Simulation summary

1. Sr₂ZnAl₃ [Cm], La_Sr (site 2 of 2), 1 out of 8: HSE substitution energy -0.88 eV
2. CdI2-type SiS₂, Li_Si, 1 out of 9: rev-vdW-DF2 substitution energy 2.15 eV
3. TiRhCu₄ [F-43m], Nb_Ti, 1 out of 4: GGA-PBEsol substitution energy 0.23 eV
4. rhombohedral Ba₂BiTaO₆, Ru_Ta, 1 out of 4: r²SCAN substitution energy 7.23 eV
5. ScHfP₂ [I4₁/amd], Y_Hf, 1 out of 8: GGA-PBEsol substitution energy -0.53 eV
6. corundum-type In₂S₃, Co_In, 1 out of 12: SevenNet-0 (machine-learned potential) substitution energy 1.50 eV
7. Nb₇V [I4/mmm], Zr_V, 1 out of 4: MACE-MPA-0 (machine-learned potential) substitution energy 0.17 eV
8. trirutile NiTa₂O₆, Co_Ni, 1 out of 4: GGA-PBEsol substitution energy 0.02 eV
9. Ag3PO4 [R3c], As substituting for P, 1 in 8: HSE (remark: doubtful: it includes the strain energy of another functional's geometry) substitution energy 3.84 eV
10. In₃Ga₄As₂Sb₅ [P1], S_As (next to 3 Ga and 1 In), 1 out of 4: N12 (remark: doubtful) substitution energy 0.07 eV
11. ZrP₂S₆ [P4₂/m], Sn_P, 1 out of 8: BLYP (remark: doubtful: it includes the strain energy of another functional's geometry) substitution energy 1.40 eV
12. SrV₂O₅ [Pmmn], Cr_V, 1 out of 8: r²SCAN substitution energy 1.96 eV
13. Sc₂ZnAl₂ [P4/mbm], Sn_Al, 1 out of 16: GGA-PBEsol substitution energy -0.28 eV
14. CdZn₃Se₂Te₂ [P3m1], Hg_Cd, 1 out of 4: r2SCAN+D3(BJ) (remark: doubtful: it includes the strain energy of another functional's geometry) substitution energy 0.81 eV
15. Cs₂ZrO₃ [Cmcm], Ti_Zr, 1 out of 6: HSE substitution energy 0.44 eV
16. AgIn₅Te₈ [P-42m], Se_Te (next to 1 Ag and 2 In), 1 out of 16: GGA-PBEsol substitution energy -0.27 eV